Calculated properties

* Ti4Mo2Al3 in C2/m: r2SCAN worst-axis ρ_0λ 21.7 ×10⁻¹⁶ Ω m²
* LaY2Ir2PtZn3 in Amm2: r2SCAN worst-axis ρ_0λ 27.0 ×10⁻¹⁶ Ω m²
* Pd2Au8Sn in C2/m: r2SCAN worst-axis ρ_0λ 12.6 ×10⁻¹⁶ Ω m²
* Ho5Ru19P12 in P-62m: r2SCAN worst-axis ρ_0λ 70.9 ×10⁻¹⁶ Ω m²